Calculated properties

When TiNb5Rh6 (space group Immm) is calculated with r²SCAN, the plasma energy is 3.07 eV, the root-mean-square Fermi velocity is 2.97 ×10⁵ m/s, the ρ0λ product is 17.7 ×10⁻¹⁶ Ω m², the lowest Drude plasma frequency is 2.45 eV, the ωp,max is 3.86 eV and the figure of merit ρλ along the optimal transport axis is 11.1 ×10⁻¹⁶ Ω m².
When H5Na2Ni (space group No. 123) is calculated with r²SCAN, the Im ε_inter at ħω = 0.5 eV is 0.00, the Im ε_inter at ħω = 0.75 eV is 0.00, the Im ε_inter at ħω = 1 eV is 0.00, the Im ε_inter at ħω = 1.25 eV is 0.00, the Im ε_inter at ħω = 1.5 eV is 0.00 and the Im ε_inter at ħω = 2 eV is 0.02.
We ran GGA-PBEsol on Cs2GeHgSe4 (space group No. 82) and found that its ΘD (elastic) is 115.6 K.
When B6O12SZn4 (space group No. 217) is calculated with r2SCAN shifted to the HSE06 gap, the refractive index extrapolated to infinite wavelength is 1.77, the optical permittivity ε_opt is 3.12, the index of refraction at 589 nm is 1.79, the Abbe value is 62, the direct optical absorption onset E_onset at 1 μm⁻¹ is 6.55 eV and the theoretical onset energy in excess of the band gap Eg is 0.01 eV.
When CuMg4Sr (space group No. 51) is calculated with r²SCAN, the C44 is 31.9 GPa, the C55 is 20.3 GPa and the C66 is 39.9 GPa.
When EuF6LiV (space group No. 15) is calculated with r2SCAN+U, the minimum V–F interatomic distance is 1.98 Å, the minimum Li–F interatomic distance is 2.01 Å and the minimum Eu–F interatomic distance is 2.36 Å.
We ran GGA-PBEsol on B2C2Lu (space group No. 127) and found that its formation energy is -0.44 eV per atom.
We ran r2SCAN+rVV10 on K3Np2Se6V (space group No. 12) and found that its V-site μ_spin magnitude (incl. SOC) is 2.48 μ_B and its total spin magnetization with SOC is 2.02 μB per formula unit.
We ran r²SCAN on IrRu2 (space group No. 63) and found that its density of states at the Fermi level with spin-orbit coupling is 0.79 per eV per atom and its SOC-corrected cohesive energy is 6.26 eV per atom.
We ran r²SCAN on NpO8P2Rb2 (space group No. 147) and found that its Np-site μ_spin magnitude (incl. SOC) is 2.50 μ_B.
We ran r²SCAN on B6Th (space group No. 221) and found that its unscreened Drude plasma frequency ħω_p is 6.57 eV, its energy of the lowest plasmon mode is 10.83 eV, its −ε1/ε2 at 633 nm is 0.21, its solar absorptance of an opaque sample is 42 %, its luminous transmittance T_lum for a 10 nm thin film is 59 % and its interband ε2 averaged over 800–2500 nm is 3.9.
When Ca3Li4P4 (space group No. 71) is calculated with r²SCAN, the mass per unit volume is 2.31 g/cm^3, the energy above the lowest-energy combination of other phases is -1 meV/atom and the cohesion energy is 3.47 eV per atom.
We ran r²SCAN on the 121Sb Mössbauer spectrum of Hf3TiSb2 (space group Immm) and found that its antimony isomer shift referenced to InSb is 2.72 mm/s, its quadrupole coupling eQV_zz at the Sb site is -0.74 mm/s, its principal EFG component Vzz at the Sb site is 1.70 ×10²¹ V/m² and its antimony electric field gradient (EFG) asymmetry parameter is 0.06.
We ran MVS on As2Ca2Ra(11-20) surface (space group No. 164) (slab thickness = 12.2 Å) and found that its surface EA is 2.05 eV.
When AlB10Mg4 (space group No. 191) is calculated with r²SCAN, the unscreened Drude plasma frequency ħω_p is 6.57 eV, the lowest bare plasma energy over all polarisations is 5.57 eV, the −ε1/ε2 at 633 nm is 0.61, the solar absorptance of an opaque sample is 35 %, the luminous transmittance T_lum for a 10 nm thin film is 55 % and the width of the photon-energy range with hyperbolic dispersion is 0.00 eV.
When BaPd2Ge (space group R-3m) is calculated with HSE, the cell volume per atom is 23.5 A^3/atom.